Computed values

HSE06 with spin–orbit coupling gives electrons in nitrate of potash phase IV (remark: The electrons are so heavy that they may hop rather than move in bands, which the calculation assumes) a 300 K Seebeck coefficient when doped to 1e+18 carriers per cubic centimeter of -748 uV/K, a 300 K Seebeck coefficient when doped to 1e+19 carriers per cubic centimeter of -550 uV/K, a 300 K Seebeck coefficient when doped to 1e+20 carriers per cubic centimeter of -352 uV/K and a 300 K Seebeck coefficient when doped to 1e+21 carriers per cubic centimeter of -158 uV/K.
r2SCAN+rVV10 gives Cs2LiAlCl6 (space group P-3m1, trigonal) a modulus of rigidity of 11 GPa and an elastic modulus of 28 GPa.